Computed values

formula & space group & functional & result \\
\hline
rhombohedral Y₂AgF₇ & No. 166 & r²SCAN & basal-plane hole effective mass 7.6 m_0 \\
tetragonal Fr₃RbS₂ & No. 115 & r²SCAN+rVV10 & magnitude of e²qQ/h at the S site 1.70 MHz; highest-frequency S NQR line 0.977 MHz \\